First-principles data

We ran r2SCAN+rVV10 on Rb₄AuCl₃ (Cmmm) and found that its volume per atom is 36.3 A^3/atom.
When zinc orthostannate (I4̄2d) is calculated with r2SCAN meta-GGA, the density is 5.850 g/cc, the average nearest-neighbor distance is 1.962 Å, the unit cell dimension a is 7.292 Å, the c is 6.694 Å and the average distance from the Sn site to its 4 nearest neighbors is 1.970 Å. In experiments on Zn2SnO4 (spinel, Fd-3m), the density is 6.393 g/cm³ (X-ray density).
We ran HSE06 hybrid DFT on LiCu₅Al₆Si₁₁P₂₀Se₄ (P1) and found that its volume per atom is 19.2 A^3/atom.
When BaSrZnN₂ (I4mm) is calculated with r2SCAN meta-GGA, the volume per atom is 20.9 A^3/atom.
We ran r2SCAN meta-GGA on AgAuZn₆ (R3̄) and found that its electron occupation of the 4d subshell per silver atom is 9.9, its occupied Ag 4d band centre relative to E_F is -5.37 eV, its electron occupation of the 5d subshell per gold atom is 9.8, its occupied Au 5d band centre relative to E_F is -5.12 eV, its electron occupation of the 3d subshell per zinc atom is 10 and its occupied Zn 3d band centre relative to E_F is -7.80 eV.
When YAg₂Zn₂ (C2/m) is calculated with r2SCAN meta-GGA, the real part of the dielectric function at 633 nm is -3.9 and the dielectric loss factor ε″ at 633 nm wavelength is 17.
When Bi₂Ge₂O₇ (C2/m) is calculated with MACE-MPA-0 (machine-learned potential), the softest optical mode frequency at q = 0 (negative if unstable) is 56.65 cm-1.
When CaNi₄Ga (Cmmm) is calculated with r2SCAN meta-GGA, the volume per atom is 13.9 A^3/atom.
We ran r2SCAN meta-GGA on Pd₂PtIn (Pmmn) and found that its mean Bader basin volume V_Bader of Pd is 15.8 Å³, its mean Bader basin volume V_Bader of Pt is 18.6 Å³ and its mean Bader basin volume V_Bader of In is 14.2 Å³.
When Sr6MgAl2 (Immm) is calculated with r2SCAN meta-GGA, the bulk modulus B is 19 GPa.
When Sr2YRuO6 (P21/c) is calculated with r2SCAN meta-GGA, the V_zz(Ru) is 0.50 ×10²¹ V/m², the Ru quadrupolar asymmetry parameter η_Q is 0.94, the Ru NQCC (absolute value) is 5.56 MHz and the maximum ruthenium nuclear quadrupole resonance (NQR) frequency is 1.49 MHz.
We ran DFT-LDA on Hg₂ZnTe₃ (112̄0) (P3m1) (6.7-Å-thick slab) and found that its surface electron affinity χ is 4.32 eV.
When Nᵢ diffusion in rhombohedral lithium tantalate (R3c) (3+ charge state) is calculated with r2SCAN meta-GGA, the migration barrier within the (0 0 1) plane is 0.84 eV and the upper bound on the 3D migration barrier is 1.26 eV.
We ran r2SCAN meta-GGA on SrRh₂Bi₂ (P2₁/m) and found that its volume per atom is 24.2 A^3/atom.
When Er-site Zr (Zr_Er) in CsErZnSe₃ (Cmcm) (under the most favorable growth conditions for the defect) is calculated with r2SCAN+rVV10 with HSE06 band edges, the formation energy (charge +1, Fermi level at VBM) is -1.44 eV, the formation energy (charge 0, Fermi level at VBM) is 0.55 eV and the formation energy (charge -1, Fermi level at VBM) is 3.34 eV.
When Rb₂Y₂Se₃S (P3m1) is calculated with r2SCAN+rVV10, the energy above the convex hull is 6 meV atom⁻¹, the E_coh is 4.76 eV per atom and the density is 4.38 g/cc.
We ran r2SCAN+rVV10 on FrK₂Br₃ (P3̄m1) and found that its energy above the convex hull is 29 meV atom⁻¹, its density is 3.80 g/cc and its heat of formation with spin-orbit effects included is -1.953 eV per atom.
We ran r2SCAN meta-GGA on the (31-1) surface of Ba2BiSbO6 (C2/m) (ending in O over O and O, from the bulk band edges) and found that its surface ionization energy is 5.14 eV.
We ran rVV10 on C₄H₄Cl₂ (P1̄) (under an applied pressure of 6 GPa) and found that its volume per atom is 10.2 A^3/atom.
When C₇H₆ClN₅Zn (Cc) is calculated with r2SCAN+rVV10, the theoretical E_g (direct) is 3.70 eV.
We ran r2SCAN meta-GGA on LaAgF₄ (P4/mmm) and found that its bulk modulus B is 74 GPa.
When a neutral Si vacancy (V_Si) (site 3 of 5) in SnSi₅ (Cmc2₁) (36-atom host supercell) is calculated with OFR2 (remark: doubtful: a label or description may not fit the structure that was computed), the DOS within ~0.4 eV of E_F is 0.198 states/eV per atom.
When Zr₅AlSb₃ (0001) (P6₃/mcm) (Zr₃Sb₃-terminated, with Zr₂Al beneath and, on the other side, Zr₂Al-terminated, with Zr₃Sb₃ beneath) is calculated with r2SCAN meta-GGA, the mean surface energy γ is 1.54 J/m^2 and the mean tensile surface stress τ (in-plane average) is 1.8 N/m.
When H at an interstitial site (Hᵢ) in Cs₃Y(PO₄)₂ (P2₁) (under the most favorable growth conditions for the defect) is calculated with r2SCAN with HSE06 band edges, the formation energy (charge +1, Fermi level at VBM) is -2.05 eV, the formation energy (charge 0, Fermi level at VBM) is 3.00 eV and the formation energy (charge -1, Fermi level at VBM) is 6.40 eV.
When BaAg2SiTe3Se (P1) is calculated with r2SCAN+rVV10, the energy above the convex hull is 35 meV atom⁻¹, the E_coh is 3.63 eV per atom, the density is 5.83 g/cc and the heat of formation with spin-orbit effects included is -0.675 eV per atom.
When 2H-MoS2 (P63/mmc) is calculated with r2SCAN+rVV10, the bulk modulus divided by modulus of rigidity is 1.46, the longitudinal speed of sound is 4.75 km s⁻¹, the transverse sound velocity is 2.84 km s⁻¹, the Debye-averaged speed of sound is 3.14 km s⁻¹, the Debye temperature is 356 K and the minimum lattice thermal conductivity is 0.84 W/(m·K). When it is measured, the longitudinal speed of sound is 3.9 km/s (molybdenite), the transverse speed of sound is 1.85 km/s (molybdenite) and the Debye temperature is 290 K (calorimetric, fit at T near theta/2).
We ran r2SCAN meta-GGA on alpha-strontium germanate and found that its out-of-plane (⊥ ab) electron effective mass m* is 0.45 m_e, its effective mass of electrons along the crystallographic a axis is 0.46 m_e and its m_e* along b is 0.46 m_e.
We ran r2SCAN + spin-orbit coupling on n-type carriers in neighborite (sodium magnesium fluoride) and found that its S at carrier concentration 1e+18 cm⁻³ and T = 900 K is -559 μV/K, its S at carrier concentration 1e+19 cm⁻³ and T = 900 K is -362 μV/K and its S at carrier concentration 1e+20 cm⁻³ and T = 900 K is -176 μV/K.
When La₃Sc₂Se₇ (C2/m) is calculated with r2SCAN+rVV10, the mean Bader basin volume V_Bader of La is 21.8 Å³, the mean Bader basin volume V_Bader of Sc is 11.3 Å³ and the mean Bader basin volume V_Bader of Se is 32.4 Å³.
We ran r2SCAN meta-GGA on Ba₂HfO₄ (I4/mmm) and found that its energy separation ΔE to the next valence band is 0.23 eV.
When WMo₂MnB₄ (Imm2) is calculated with r2SCAN meta-GGA, the volume per atom is 9.9 A^3/atom.
When Cu₃Ga (Pm3̄m) is calculated with r2SCAN meta-GGA, the DOS at E_F is 0.28 per eV per atom.